Task: estimate the HSE06 hybrid DFT result for the point defect O_Sb in Ca₃SbBO₃ (space group P6₃/mmc, No. 194).
Answer: trap level E_t − E_v (+/0) 1.48 eV, trap depth E_c − E_t (+/0) 1.41 eV, trap level E_t − E_v (0/−) 2.24 eV and trap depth E_c − E_t (0/−) 0.65 eV

Task: estimate the HSE06 hybrid DFT result for Se on Ge's site in Ga2GeSe (space group I-42d) (remark: further charges may be stable).
Answer: trap level E_t − E_v (2+/+) 1.18 eV, trap depth E_c − E_t (2+/+) 0.02 eV, trap level E_t − E_v (+/0) 1.20 eV and trap depth E_c − E_t (+/0) 0.00 eV

Task: estimate the HSE06 hybrid DFT result for the point defect Se_O in amorphous O-Ta (28.6 at.% Ta, balance O) (site average) (remark: this method failed its lab check; a learned potential made the glass).
Answer: trap level E_t − E_v (2+/+) 3.17 eV, trap depth E_c − E_t (2+/+) 1.72 eV, trap level E_t − E_v (+/0) 2.29 eV, trap depth E_c − E_t (+/0) 2.60 eV, trap level E_t − E_v (0/−) 4.59 eV and trap depth E_c − E_t (0/−) 0.30 eV

Q: What does DD-RSH-CAM give for the point defect Cd_In in zinc-blende InP?
A: The trap level E_t − E_v (0/−) is 0.04 eV and the trap depth E_c − E_t (0/−) is 1.41 eV.
In the lab, InP (F-43m) shows a defect level above the valence band of 0.057 eV (for Cd, acceptor) and a defect level above the valence band of 56 meV (for Cd, shallow acceptor).

Q: What does HSE06 hybrid DFT give for the point defect Hᵢ in silver aluminum oxide AgAlO₂ (space group Pna2₁, No. 33)?
A: The trap level E_t − E_v (+/0) is 2.32 eV and the trap depth E_c − E_t (+/0) is 0.07 eV.

Task: estimate the DD-RSH-CAM result for the point defect Ge_P in pyrite-type PtP₂ (space group Pa3̄, No. 205).
Answer: trap level E_t − E_v (0/−) 0.00 eV and trap depth E_c − E_t (0/−) 1.39 eV

Q: What does HSE06 hybrid DFT give for the point defect Caᵢ in calcium nickel oxide Ca₄NiO₆ (space group R3̄c, No. 167) (remark: further charges may be stable)?
A: The trap level E_t − E_v (2+/+) is 1.47 eV and the trap depth E_c − E_t (2+/+) is 1.57 eV.

Task: estimate the r²SCAN with HSE06 band edges result for the point defect N_O in BaCl₂·H₂O (space group Pnma, No. 62).
Answer: trap level E_t − E_v (+/0) 2.04 eV, trap depth E_c − E_t (+/0) 4.58 eV, trap level E_t − E_v (0/−) 3.00 eV and trap depth E_c − E_t (0/−) 3.62 eV